Na₂LiHoCl₆ in R3
functional: r2SCAN+rVV10
conduction-band effective mass: 4.60 m₀

La₃InTe₆ in Cmc2₁
functional: r2SCAN+rVV10
conduction-band effective mass: 0.68 m₀

AuAlS₂ in P2/c
functional: r2SCAN+rVV10
conduction-band effective mass: 0.28 m₀

Li₂CdGeSe₂S₂ in P1
functional: r²SCAN
remark: doubtful
conduction-band effective mass: 0.35 m₀

V₂MoSe₄S₂ in P3m1
functional: r2SCAN+rVV10
conduction-band effective mass: 0.99 m₀

Ag₂InAsSe₄ in P1
functional: r2SCAN+rVV10
conduction-band effective mass: 0.39 m₀

CaPdO₃ in P6₃/mmc, under an applied pressure of 12 GPa
functional: LDA
conduction-band effective mass: 0.77 m₀

KAlS₂ in I4̄m2
functional: OFR2
conduction-band effective mass: 0.42 m₀

Sr₇H₁₂Cl₂ in P6̄
functional: r²SCAN
conduction-band effective mass: 3.00 m₀

NaPuO₄ in P2₁/c
functional: r²SCAN
conduction-band effective mass: 3.60 m₀

Ag₂ScBO₄ in I4̄
functional: GGA-PBEsol
conduction-band effective mass: 0.48 m₀

Na₄Pa₃NbN₈ in R3̄m
functional: r²SCAN
conduction-band effective mass: 4.40 m₀

Y2Ag5F12 in C2/m
functional: r²SCAN
conduction-band effective mass: 29.00 m₀

YAsO₃ in R3m
functional: TM
conduction-band effective mass: 0.88 m₀

BaSeCl in Immm
functional: M11-L
conduction-band effective mass: 0.46 m₀

YAgGe₂Se₄ in Fmm2
functional: r2SCAN, without spin-orbit coupling, over all directions
conduction-band effective mass: 0.19 m₀

Ba₂ZnAsP in Ima2
functional: GGA-PBEsol
conduction-band effective mass: 0.39 m₀

TlCuPaTe3 in Cmcm
functional: r2SCAN+rVV10
conduction-band effective mass: 4.70 m₀

Rb₃KH₄ in Cmmm
functional: GGA-PBEsol
remark: doubtful
conduction-band effective mass: 0.48 m₀

B4 magnesium oxide
functional: GGA-PBEsol
conduction-band effective mass: 0.34 m₀

Tl₃Sc₂PuS₆ in C2/m
functional: r²SCAN
conduction-band effective mass: 22.00 m₀

TlAgBeF4 in P21/m
functional: r²SCAN
conduction-band effective mass: 1.20 m₀

NaHSe in P21/m
functional: LAK
conduction-band effective mass: 0.33 m₀

BiSb₃Te₆ in Cm
functional: HSE06 + spin-orbit coupling
conduction-band effective mass: 0.12 m₀

Ac₂HgOsO₈ in C2/m
functional: r²SCAN
conduction-band effective mass: 1.50 m₀

magnesium bromide in I4̄2d
functional: GAM
conduction-band effective mass: 0.37 m₀

CsSbTe₂ in R3m
functional: GGA-PBEsol
conduction-band effective mass: 0.14 m₀

C₅H₅ClIAs in P2₁/m
functional: r²SCAN
conduction-band effective mass: 1.67 m₀

Li₄CrPu₃S₈ in R3̄m
functional: r²SCAN
conduction-band effective mass: 1.60 m₀

LiBaCa₃B₃N₆ in R3̄m
functional: mTASK
conduction-band effective mass: 0.71 m₀

YGaO₃ in Pm3̄m
functional: mBEEF
conduction-band effective mass: 0.54 m₀

Ga₃Al₅P₇As in R3m, biaxially strained by -0.75% in the (0001) plane
functional: GGA-PBEsol
conduction-band effective mass: 0.34 m₀